DFT results

[r2SCAN meta-GGA] ZrZn3 (P63/mmc): occupation n_4d per Zr atom = 4.0, DOS-weighted average of E − EF over occupied Zr 4d states = -1.92 eV, occupation n_3d per Zn atom = 9.9, DOS-weighted average of E − EF over occupied Zn 3d states = -7.50 eV
[r2SCAN meta-GGA] NiCu2Au2 (C2/m, #12): occupation n_3d per Ni atom = 9.0, DOS-weighted average of E − EF over occupied Ni 3d states = -1.06 eV, occupation n_3d per Cu atom = 9.8, DOS-weighted average of E − EF over occupied Cu 3d states = -2.58 eV, occupation n_5d per Au atom = 9.7, DOS-weighted average of E − EF over occupied Au 5d states = -4.91 eV
[r2SCAN meta-GGA] NiRh5Pt6 (Immm): occupation n_3d per Ni atom = 8.7, DOS-weighted average of E − EF over occupied Ni 3d states = -2.11 eV, occupation n_4d per Rh atom = 8.2, DOS-weighted average of E − EF over occupied Rh 4d states = -2.79 eV, occupation n_5d per Pt atom = 8.9, DOS-weighted average of E − EF over occupied Pt 5d states = -3.80 eV
[r2SCAN meta-GGA] LaCo2Sb2 (P4/nmm, #129): occupation n_5d per La atom = 2.3, DOS-weighted average of E − EF over occupied La 5d states = -2.64 eV, occupation n_4f per La atom = 0.2, DOS-weighted average of E − EF over occupied La 4f states = -1.48 eV, occupation n_3d per Co atom = 8.0, DOS-weighted average of E − EF over occupied Co 3d states = -1.49 eV
[r2SCAN meta-GGA] ScNiPdAl (F-43m, #216): occupation n_3d per Sc atom = 1.9, DOS-weighted average of E − EF over occupied Sc 3d states = -2.64 eV, occupation n_3d per Ni atom = 8.9, DOS-weighted average of E − EF over occupied Ni 3d states = -1.89 eV, occupation n_4d per Pd atom = 9.3, DOS-weighted average of E − EF over occupied Pd 4d states = -3.99 eV
[r2SCAN meta-GGA] Mg4PdGa2 (Cmmm, #65): occupation n_4d per Pd atom = 9.5, DOS-weighted average of E − EF over occupied Pd 4d states = -3.65 eV, occupation n_4s per Ga atom = 1.6, DOS-weighted average of E − EF over occupied Ga 4s states = -6.56 eV, occupation n_4p per Ga atom = 3.3, DOS-weighted average of E − EF over occupied Ga 4p states = -2.80 eV
[r²SCAN+rVV10] C13H22O3 (P21, #4): occupation n_2p per C atom = 2.9, centre of gravity of the occupied C 2p states with respect to the top of the valence band = -4.27 eV, occupation n_1s per H atom = 0.7, centre of gravity of the occupied H 1s states with respect to the top of the valence band = -4.77 eV, occupation n_2p per O atom = 4.6, centre of gravity of the occupied O 2p states with respect to the top of the valence band = -3.51 eV
[r2SCAN meta-GGA] CaTcO4Br (C2/m, #12): occupation n_4d per Tc atom = 4.2, centre of gravity of the occupied Tc 4d states with respect to the top of the valence band = -5.91 eV, occupation n_2p per O atom = 4.7, centre of gravity of the occupied O 2p states with respect to the top of the valence band = -3.55 eV, occupation n_4p per Br atom = 5.7, centre of gravity of the occupied Br 4p states with respect to the top of the valence band = -0.55 eV
[r²SCAN+U] HgCo(CO3)2 (R-3): occupation n_2p per O atom = 4.8, centre of gravity of the occupied O 2p states with respect to the top of the valence band = -4.17 eV
[r2SCAN meta-GGA] Rh7In (Fm-3m, #225): occupation n_4d per Rh atom = 8.2, DOS-weighted average of E − EF over occupied Rh 4d states = -2.76 eV, occupation n_5s per In atom = 1.0, DOS-weighted average of E − EF over occupied In 5s states = -7.33 eV, occupation n_5p per In atom = 2.1, DOS-weighted average of E − EF over occupied In 5p states = -3.97 eV
[r²SCAN+rVV10] C16H12CdN6O4 (C2/c): occupation n_4d per Cd atom = 10, centre of gravity of the occupied Cd 4d states with respect to the top of the valence band = -6.95 eV, occupation n_2p per C atom = 2.5, centre of gravity of the occupied C 2p states with respect to the top of the valence band = -5.75 eV, occupation n_2p per O atom = 4.8, centre of gravity of the occupied O 2p states with respect to the top of the valence band = -3.61 eV
[r2SCAN meta-GGA] Zr3Co8Ir (R3m): occupation n_4d per Zr atom = 3.2, DOS-weighted average of E − EF over occupied Zr 4d states = -2.74 eV, occupation n_3d per Co atom = 7.8, DOS-weighted average of E − EF over occupied Co 3d states = -2.68 eV, occupation n_5d per Ir atom = 8.1, DOS-weighted average of E − EF over occupied Ir 5d states = -2.87 eV
[r²SCAN+rVV10] C11H11AgN2O3S (P-1, #2): occupation n_4d per Ag atom = 9.8, centre of gravity of the occupied Ag 4d states with respect to the top of the valence band = -2.33 eV, occupation n_2p per C atom = 2.7, centre of gravity of the occupied C 2p states with respect to the top of the valence band = -5.30 eV, occupation n_2p per O atom = 4.9, centre of gravity of the occupied O 2p states with respect to the top of the valence band = -3.52 eV
[r2SCAN meta-GGA] K3Ge(OH)S3·H2O (P-1): occupation n_3p per K atom = 6.0, centre of gravity of the occupied K 3p states with respect to the top of the valence band = -12.75 eV, occupation n_4s per Ge atom = 1.0, centre of gravity of the occupied Ge 4s states with respect to the top of the valence band = -9.16 eV, occupation n_4p per Ge atom = 1.9, centre of gravity of the occupied Ge 4p states with respect to the top of the valence band = -5.27 eV
[r2SCAN meta-GGA] BaRh2Ge2 (Fddd): occupation n_5p per Ba atom = 6.0, DOS-weighted average of E − EF over occupied Ba 5p states = -13.82 eV, occupation n_4d per Rh atom = 8.5, DOS-weighted average of E − EF over occupied Rh 4d states = -3.01 eV, occupation n_4s per Ge atom = 1.5, DOS-weighted average of E − EF over occupied Ge 4s states = -9.21 eV
[r²SCAN+rVV10] C17H11Cl6NO4 (P-1, #2): occupation n_2p per N atom = 3.5, centre of gravity of the occupied N 2p states with respect to the top of the valence band = -6.16 eV, occupation n_3p per Cl atom = 5.0, centre of gravity of the occupied Cl 3p states with respect to the top of the valence band = -2.85 eV
[r2SCAN meta-GGA] BaMg8Al4 (I4/mmm, #139): occupation n_5p per Ba atom = 6.0, DOS-weighted average of E − EF over occupied Ba 5p states = -13.70 eV, occupation n_3p per Al atom = 3.2, DOS-weighted average of E − EF over occupied Al 3p states = -2.78 eV
[r2SCAN meta-GGA] BaRu4Ge4 (I4/m, #87): occupation n_5p per Ba atom = 6.0, DOS-weighted average of E − EF over occupied Ba 5p states = -13.80 eV, occupation n_4d per Ru atom = 7.5, DOS-weighted average of E − EF over occupied Ru 4d states = -2.61 eV, occupation n_4s per Ge atom = 1.4, DOS-weighted average of E − EF over occupied Ge 4s states = -9.34 eV
[r²SCAN+rVV10] La3AuN (Cmcm, #63): occupation n_2p per N atom = 3.9, DOS-weighted average of E − EF over occupied N 2p states = -3.01 eV
[r2SCAN meta-GGA] Mn4Rh8Ga3Ge (R-3m, #166): occupation n_3d per Mn atom = 5.5, DOS-weighted average of E − EF over occupied Mn 3d states = -2.58 eV, occupation n_4d per Rh atom = 8.4, DOS-weighted average of E − EF over occupied Rh 4d states = -2.62 eV, occupation n_4s per Ga atom = 1.2, DOS-weighted average of E − EF over occupied Ga 4s states = -7.22 eV
[r2SCAN meta-GGA] TaO(PO4) (tantalum oxyphosphate) (Cc, #9): occupation n_5d per Ta atom = 2.3, centre of gravity of the occupied Ta 5d states with respect to the top of the valence band = -3.78 eV, occupation n_3p per P atom = 1.0, centre of gravity of the occupied P 3p states with respect to the top of the valence band = -5.35 eV, occupation n_2p per O atom = 4.9, centre of gravity of the occupied O 2p states with respect to the top of the valence band = -2.66 eV
[r2SCAN meta-GGA] Ba5In2Sn5 (C2/m): occupation n_5p per Ba atom = 6.0, DOS-weighted average of E − EF over occupied Ba 5p states = -14.02 eV, occupation n_5s per In atom = 1.3, DOS-weighted average of E − EF over occupied In 5s states = -5.56 eV, occupation n_5p per In atom = 2.2, DOS-weighted average of E − EF over occupied In 5p states = -2.86 eV
[r²SCAN+rVV10] Gd2PCl2 (P-3m1, #164): occupation n_3p per Cl atom = 5.4, DOS-weighted average of E − EF over occupied Cl 3p states = -5.62 eV
[r2SCAN meta-GGA] TaWB2 (Pmc21, #26): occupation n_5d per Ta atom = 4.0, DOS-weighted average of E − EF over occupied Ta 5d states = -4.13 eV, occupation n_5d per W atom = 4.9, DOS-weighted average of E − EF over occupied W 5d states = -4.04 eV, occupation n_2p per B atom = 2.5, DOS-weighted average of E − EF over occupied B 2p states = -5.67 eV